HSE06 + SOC predicts that n-type conduction in TiSi2-type RuAl2 has a thermopower at 300 K for a doping level of 1e+18 cm⁻³ of -610 μV K⁻¹, a thermopower at 300 K for a doping level of 1e+19 cm⁻³ of -412 μV K⁻¹, a thermopower at 300 K for a doping level of 1e+20 cm⁻³ of -223 μV K⁻¹ and a thermopower at 300 K for a doping level of 1e+21 cm⁻³ of -86 μV K⁻¹.
HSE06 + SOC gives electrons in Cu4TiS4 (I-42m) a thermopower at 300 K for a doping level of 1e+18 cm⁻³ of -607 μV K⁻¹, a thermopower at 300 K for a doping level of 1e+19 cm⁻³ of -409 μV K⁻¹, a thermopower at 300 K for a doping level of 1e+20 cm⁻³ of -219 μV K⁻¹ and a thermopower at 300 K for a doping level of 1e+21 cm⁻³ of -64 μV K⁻¹.
HSE06 + SOC gives mobile holes (h⁺) in ordered GeTe0.2Se0.8 (#12) a thermopower at 300 K for a doping level of 1e+18 cm⁻³ of 246 μV K⁻¹, a thermopower at 300 K for a doping level of 1e+19 cm⁻³ of 100 μV K⁻¹ and a thermopower at 300 K for a doping level of 1e+20 cm⁻³ of 46 μV K⁻¹.
r²SCAN + SOC predicts that mobile holes (h⁺) in CsAu3Se2 (#164) has a thermopower at 300 K for a doping level of 1e+18 cm⁻³ of 458 μV K⁻¹, a thermopower at 300 K for a doping level of 1e+19 cm⁻³ of 269 μV K⁻¹, a thermopower at 300 K for a doping level of 1e+20 cm⁻³ of 124 μV K⁻¹ and a thermopower at 300 K for a doping level of 1e+21 cm⁻³ of 36 μV K⁻¹.
HSE06 + SOC gives electrons in ZnAlON (Pca21) a thermopower at 300 K for a doping level of 1e+18 cm⁻³ of -336 μV K⁻¹, a thermopower at 300 K for a doping level of 1e+19 cm⁻³ of -154 μV K⁻¹ and a thermopower at 300 K for a doping level of 1e+20 cm⁻³ of -42 μV K⁻¹.
HSE06 + SOC predicts that n-type conduction in aluminium phosphate (#82) has a thermopower at 300 K for a doping level of 1e+18 cm⁻³ of -419 μV K⁻¹, a thermopower at 300 K for a doping level of 1e+19 cm⁻³ of -227 μV K⁻¹ and a thermopower at 300 K for a doping level of 1e+20 cm⁻³ of -76 μV K⁻¹.
HSE06 + SOC predicts that holes in ZnTiN2 (I-42d) has a thermopower at 300 K for a doping level of 1e+18 cm⁻³ of 614 μV K⁻¹, a thermopower at 300 K for a doping level of 1e+19 cm⁻³ of 417 μV K⁻¹, a thermopower at 300 K for a doping level of 1e+20 cm⁻³ of 226 μV K⁻¹ and a thermopower at 300 K for a doping level of 1e+21 cm⁻³ of 87 μV K⁻¹.
HSE06 + SOC predicts that holes in Ca5MgSe6 (C2/m) has a thermopower at 300 K for a doping level of 1e+18 cm⁻³ of 487 μV K⁻¹, a thermopower at 300 K for a doping level of 1e+19 cm⁻³ of 291 μV K⁻¹, a thermopower at 300 K for a doping level of 1e+20 cm⁻³ of 118 μV K⁻¹ and a thermopower at 300 K for a doping level of 1e+21 cm⁻³ of 33 μV K⁻¹.
HSE06 + SOC predicts that holes in KF (Fm-3m) (remark: The holes are so heavy that they may hop rather than move in bands, which the calculation assumes) has a thermopower at 300 K for a doping level of 1e+18 cm⁻³ of 889 μV K⁻¹, a thermopower at 300 K for a doping level of 1e+19 cm⁻³ of 691 μV K⁻¹, a thermopower at 300 K for a doping level of 1e+20 cm⁻³ of 493 μV K⁻¹ and a thermopower at 300 K for a doping level of 1e+21 cm⁻³ of 303 μV K⁻¹.
r²SCAN + SOC predicts that n-type conduction in copper gallium sulfide (#31) (remark: The undoped crystal's own electrons and holes change the coefficient by 10 μV/K or more up to 10¹⁸ per cm³ at 300 K, up to 10¹⁹ at 600 K and up to 10¹⁹ at 900 K, and the second set's often at heavier doping and lower temperature too. Those values hang on the gap, and on giving electrons and holes the same relaxation time. r2SCAN can close a real gap. HSE06 gives these bands a gap of 0.73 eV) has a thermopower at 300 K for a doping level of 1e+18 cm⁻³ of -54 μV K⁻¹, a thermopower at 300 K for a doping level of 1e+19 cm⁻³ of -79 μV K⁻¹ and a thermopower at 300 K for a doping level of 1e+20 cm⁻³ of -31 μV K⁻¹.
HSE06 + SOC gives holes in ScSnSe3 (Cmc21) a thermopower at 300 K for a doping level of 1e+18 cm⁻³ of 2 μV K⁻¹, a thermopower at 300 K for a doping level of 1e+19 cm⁻³ of 2 μV K⁻¹, a thermopower at 300 K for a doping level of 1e+20 cm⁻³ of 2 μV K⁻¹ and a thermopower at 300 K for a doping level of 1e+21 cm⁻³ of -1 μV K⁻¹.
HSE06 + SOC gives n-type conduction in yttrium(III) selenide (#70) a thermopower at 300 K for a doping level of 1e+18 cm⁻³ of -486 μV K⁻¹, a thermopower at 300 K for a doping level of 1e+19 cm⁻³ of -292 μV K⁻¹, a thermopower at 300 K for a doping level of 1e+20 cm⁻³ of -124 μV K⁻¹ and a thermopower at 300 K for a doping level of 1e+21 cm⁻³ of -28 μV K⁻¹.
HSE06 + SOC predicts that n-type conduction in CaC2-type barium carbide has a thermopower at 300 K for a doping level of 1e+18 cm⁻³ of -481 μV K⁻¹, a thermopower at 300 K for a doping level of 1e+19 cm⁻³ of -285 μV K⁻¹, a thermopower at 300 K for a doping level of 1e+20 cm⁻³ of -113 μV K⁻¹ and a thermopower at 300 K for a doping level of 1e+21 cm⁻³ of -28 μV K⁻¹.
HSE06 + SOC predicts that n-type conduction in Ag2In2Te3S (#5) has a thermopower at 300 K for a doping level of 1e+18 cm⁻³ of -208 μV K⁻¹, a thermopower at 300 K for a doping level of 1e+19 cm⁻³ of -72 μV K⁻¹ and a thermopower at 300 K for a doping level of 1e+20 cm⁻³ of -21 μV K⁻¹.
r²SCAN + SOC gives n-type conduction in Sc2O2(SeO3) (#14) a thermopower at 300 K for a doping level of 1e+18 cm⁻³ of -608 μV K⁻¹, a thermopower at 300 K for a doping level of 1e+19 cm⁻³ of -411 μV K⁻¹, a thermopower at 300 K for a doping level of 1e+20 cm⁻³ of -221 μV K⁻¹ and a thermopower at 300 K for a doping level of 1e+21 cm⁻³ of -69 μV K⁻¹.
r²SCAN + SOC gives holes in IrBiAs (P21/c) (remark: The undoped crystal's own electrons and holes change the coefficient by 10 μV/K or more up to 10¹⁸ per cm³ at 300 K, up to 10²⁰ at 600 K and up to 10²⁰ at 900 K, and the second set's often at heavier doping and lower temperature too. Those values hang on the gap, and on giving electrons and holes the same relaxation time. r2SCAN usually makes a gap too narrow. HSE06 gives these bands a gap of 0.35 eV) a thermopower at 300 K for a doping level of 1e+18 cm⁻³ of 207 μV K⁻¹, a thermopower at 300 K for a doping level of 1e+19 cm⁻³ of 275 μV K⁻¹, a thermopower at 300 K for a doping level of 1e+20 cm⁻³ of 124 μV K⁻¹ and a thermopower at 300 K for a doping level of 1e+21 cm⁻³ of 43 μV K⁻¹.
r²SCAN + SOC gives n-type conduction in rhombohedral perovskite mercury titanate (#167) a thermopower at 300 K for a doping level of 1e+18 cm⁻³ of -406 μV K⁻¹, a thermopower at 300 K for a doping level of 1e+19 cm⁻³ of -216 μV K⁻¹, a thermopower at 300 K for a doping level of 1e+20 cm⁻³ of -72 μV K⁻¹ and a thermopower at 300 K for a doping level of 1e+21 cm⁻³ of -51 μV K⁻¹.
r²SCAN + SOC gives n-type conduction in cadmium selenide (#160) a thermopower at 300 K for a doping level of 1e+18 cm⁻³ of -206 μV K⁻¹ and a thermopower at 300 K for a doping level of 1e+19 cm⁻³ of -68 μV K⁻¹.
r²SCAN + SOC predicts that n-type conduction in MgCdTeSe (#160) has a thermopower at 300 K for a doping level of 1e+18 cm⁻³ of -263 μV K⁻¹, a thermopower at 300 K for a doping level of 1e+19 cm⁻³ of -100 μV K⁻¹ and a thermopower at 300 K for a doping level of 1e+20 cm⁻³ of -28 μV K⁻¹.
HSE06 + SOC predicts that n-type conduction in Pt5InAs (#123) has a thermopower at 300 K for a doping level of 1e+18 cm⁻³ of -2 μV K⁻¹, a thermopower at 300 K for a doping level of 1e+19 cm⁻³ of -2 μV K⁻¹, a thermopower at 300 K for a doping level of 1e+20 cm⁻³ of -2 μV K⁻¹ and a thermopower at 300 K for a doping level of 1e+21 cm⁻³ of -5 μV K⁻¹.
HSE06 + SOC gives n-type conduction in ordered Mg0.5Zn0.5O (#33) a thermopower at 300 K for a doping level of 1e+18 cm⁻³ of -351 μV K⁻¹, a thermopower at 300 K for a doping level of 1e+19 cm⁻³ of -166 μV K⁻¹ and a thermopower at 300 K for a doping level of 1e+20 cm⁻³ of -46 μV K⁻¹.
HSE06 + SOC gives n-type conduction in Cs2NaAl3F12 (#166) a thermopower at 300 K for a doping level of 1e+18 cm⁻³ of -402 μV K⁻¹, a thermopower at 300 K for a doping level of 1e+19 cm⁻³ of -211 μV K⁻¹ and a thermopower at 300 K for a doping level of 1e+20 cm⁻³ of -68 μV K⁻¹.
HSE06 + SOC gives holes in Sr6YGa(BO3)6 (R-3) (remark: The holes are so heavy that they may hop rather than move in bands, which the calculation assumes) a thermopower at 300 K for a doping level of 1e+18 cm⁻³ of 807 μV K⁻¹, a thermopower at 300 K for a doping level of 1e+19 cm⁻³ of 609 μV K⁻¹, a thermopower at 300 K for a doping level of 1e+20 cm⁻³ of 411 μV K⁻¹ and a thermopower at 300 K for a doping level of 1e+21 cm⁻³ of 215 μV K⁻¹.
r²SCAN + SOC predicts that n-type conduction in potassium orthosilicate (#14) has a thermopower at 300 K for a doping level of 1e+18 cm⁻³ of -403 μV K⁻¹, a thermopower at 300 K for a doping level of 1e+19 cm⁻³ of -212 μV K⁻¹ and a thermopower at 300 K for a doping level of 1e+20 cm⁻³ of -68 μV K⁻¹.